Ti4C2BiSb in P-6m2; r2SCAN meta-GGA; elastic stiffness constant C11: 200 GPa; elastic stiffness constant C12: 151 GPa; elastic stiffness constant C13: 74.3 GPa; elastic stiffness constant C33: 209 GPa; elastic stiffness constant C44: 73.1 GPa
AgGaSeS in Cc; r2SCAN meta-GGA; elastic stiffness constant C46: -2.3 GPa
LaPd4Ge in Cmmm; r2SCAN meta-GGA; elastic stiffness constant C11: 185 GPa; elastic stiffness constant C12: 103 GPa; elastic stiffness constant C13: 101 GPa; elastic stiffness constant C22: 200 GPa; elastic stiffness constant C23: 112 GPa; elastic stiffness constant C33: 219 GPa
Sc6As3P2Se in C2/m; r2SCAN meta-GGA; elastic stiffness constant C46: -7.9 GPa
Zr2PtAu in P21/m; r2SCAN meta-GGA; elastic stiffness constant C44: 75.2 GPa; elastic stiffness constant C55: 36.7 GPa; elastic stiffness constant C66: 84.2 GPa; elastic stiffness constant C15: 35.8 GPa; elastic stiffness constant C25: -4.3 GPa; elastic stiffness constant C35: -15.9 GPa
IrPtGe6S2 in P-1; r2SCAN meta-GGA; elastic stiffness constant C24: -5.3 GPa; elastic stiffness constant C25: 0.4 GPa; elastic stiffness constant C26: 8.7 GPa; elastic stiffness constant C34: -17.8 GPa; elastic stiffness constant C35: 1.7 GPa; elastic stiffness constant C36: 0.4 GPa
NiSc2TiO6 in R3; r²SCAN+U; elastic stiffness constant C11: 327 GPa; elastic stiffness constant C12: 165 GPa; elastic stiffness constant C13: 119 GPa; elastic stiffness constant C33: 260 GPa; elastic stiffness constant C44: 87.0 GPa; elastic stiffness constant C14: 7.0 GPa
SrMg2AgAu4 in R-3m; r2SCAN meta-GGA; elastic stiffness constant C11: 103 GPa; elastic stiffness constant C12: 59.3 GPa; elastic stiffness constant C13: 42.4 GPa; elastic stiffness constant C33: 79.3 GPa; elastic stiffness constant C44: 22.0 GPa; elastic stiffness constant C14: -14.4 GPa
ordered La3PTe1.5S0.5 in C2/m; r²SCAN+rVV10; elastic stiffness constant C46: -11.5 GPa
Cu2Zn in Cmmm; r2SCAN meta-GGA; elastic stiffness constant C11: 170 GPa; elastic stiffness constant C12: 127 GPa; elastic stiffness constant C13: 131 GPa; elastic stiffness constant C22: 171 GPa; elastic stiffness constant C23: 130 GPa; elastic stiffness constant C33: 168 GPa
Sc2MgHf in P4/mmm; r2SCAN meta-GGA; elastic stiffness constant C11: 128 GPa; elastic stiffness constant C12: 11.9 GPa; elastic stiffness constant C13: 50.9 GPa; elastic stiffness constant C33: 81.5 GPa; elastic stiffness constant C44: 67.0 GPa; elastic stiffness constant C66: 16.4 GPa
Ba3YBi2O9 in P-3m1; r2SCAN meta-GGA; elastic stiffness constant C11: 217 GPa; elastic stiffness constant C12: 73.5 GPa; elastic stiffness constant C13: 83.1 GPa; elastic stiffness constant C33: 203 GPa; elastic stiffness constant C44: 80.0 GPa; elastic stiffness constant C14: -14.2 GPa